Calculated properties

An interstitial H atom in Mg3V2O8 (R-3m, #166) was studied in r2SCAN with HSE06 band edges, where its unpaired electron count at charge +1 equals 0.00 and its unpaired electron count at charge 0 equals 1. A native Te interstitial in Mg3HgTe4 (P-43m, #215) was studied in r2SCAN+rVV10 with HSE06 band edges, where its unpaired electron count at charge +2 equals 0.00, its unpaired electron count at charge +1 equals 1 and its unpaired electron count at charge 0 equals 0.00. Within r2SCAN with HSE06 band edges, a native Ti interstitial in TiSnO4 (Cm, #8) (remark: further charges may be stable) is found to have an unpaired electron count at charge +4 of 0.00, an unpaired electron count at charge +3 of 1 and an unpaired electron count at charge +2 of 0.00. A C substitutional on O in InSiO3 (P-31m, #162) was studied in r2SCAN with HSE06 band edges, where its unpaired electron count at charge +4 equals 0.00, its unpaired electron count at charge +2 equals 0.00, its unpaired electron count at charge 0 equals 0.00, its unpaired electron count at charge -1 equals 1 and its unpaired electron count at charge -2 equals 0.00. A Nb substitutional on Zr in Ca2Zr3O8 (C2/m, #12) (site multiplicity 4, Wyckoff letter h, frac. coords 0 0.26 0.5) was studied in r2SCAN with HSE06 band edges, where its unpaired electron count at charge +1 equals 0.00, its unpaired electron count at charge 0 equals 1 and its unpaired electron count at charge -1 equals 2. Within r2SCAN+rVV10 with HSE06 band edges, a H vacancy defect in CsSbH2Cl8 (P-1, #2) is found to have an unpaired electron count at charge +1 of 0.00, an unpaired electron count at charge 0 of 1 and an unpaired electron count at charge -1 of 0.00. A P substitutional on Si in Cu2BeSiTe4 (I-42m, #121) was studied in r2SCAN+rVV10 with HSE06 band edges, where its unpaired electron count at charge +1 equals 0.00, its unpaired electron count at charge 0 equals 1 and its unpaired electron count at charge -1 equals 0.00. Within r2SCAN+rVV10 with HSE06 band edges, a Se antisite on the W site in W3Se4S2 (P-6m2, #187) (2h (1/3, 2/3, z) site with z = 0.32) (remark: further charges may be stable; The perfect crystal gains by a distortion that a defect or a carrier set off in another calculation, so it is probably unstable at 0 K, and these numbers are for the undistorted form) is found to have an unpaired electron count at charge 0 of 0.00 and an unpaired electron count at charge -1 of 1. A F substitutional on Se in Mg4ZnSe5 (R3m, #160) (crystallographic site 3a located at 0, 0, 0.75) was studied in r2SCAN+rVV10 with HSE06 band edges, where its unpaired electron count at charge +1 equals 0.00, its unpaired electron count at charge 0 equals 1 and its unpaired electron count at charge -1 equals 0.00. Within r2SCAN+rVV10 with HSE06 band edges, a N substitutional on As in Ba3Si2As4 (C2/c, #15) (8f lattice site located at 0.25, 0.2, 0.29) is found to have an unpaired electron count at charge +1 of 1 and an unpaired electron count at charge 0 of 0.00. O on Cl's site in antifluorite K2PtCl6 (Fm-3m) was studied in r2SCAN+rVV10 with HSE06 band edges, where its unpaired electron count at charge +1 equals 2, its unpaired electron count at charge 0 equals 1 and its unpaired electron count at charge -1 equals 0.00. Within r2SCAN with HSE06 band edges, a Si vacancy defect in NaSi (C2/c, #15) (8f lattice site located at 0.06, 0.2, 0.69) is found to have an unpaired electron count at charge +2 of 0.00, an unpaired electron count at charge +1 of 1, an unpaired electron count at charge 0 of 2 and an unpaired electron count at charge -1 of 1. Within r2SCAN with HSE06 band edges, an Al substitutional on Mg in MgBeSe2 (I-42d, #122) (remark: further charges may be stable) is found to have an unpaired electron count at charge +1 of 0.00 and an unpaired electron count at charge 0 of 1. A N vacancy defect in Sr7GeN6 (Pbcn, #60) (crystallographic site 8d, x/a = 0.04, y/b = 0.4, z/c = 0.36) was studied in r2SCAN with HSE06 band edges (remark: further charges may be stable), where its unpaired electron count at charge +3 equals 0.00, its unpaired electron count at charge +2 equals 1 and its unpaired electron count at charge +1 equals 0.00. Sb vacancy in Ti2FePtSb2 (I-42d) was studied in r2SCAN with HSE06 band edges, where its unpaired electron count at charge +2 equals 1, its unpaired electron count at charge +1 equals 0.00, its unpaired electron count at charge 0 equals 1, its unpaired electron count at charge -1 equals 2, its unpaired electron count at charge -2 equals 3 and its unpaired electron count at charge -3 equals 2. Within r2SCAN with HSE06 band edges, S on Si's site in Ca2SiS4 (Pnma) is found to have an unpaired electron count at charge +2 of 0.00, an unpaired electron count at charge +1 of 1, an unpaired electron count at charge 0 of 0.00, an unpaired electron count at charge -1 of 1, an unpaired electron count at charge -2 of 0.00 and an unpaired electron count at charge -4 of 0.00.